With DFT (r2SCAN), we obtain for Zr2CoNiSi2 in C2/m (+1.5% uniaxial strain along [100]) a longest Co bond length in the first coordination shell of 2.544 Å and a mean lateral strain ε_lat of -0.313 %.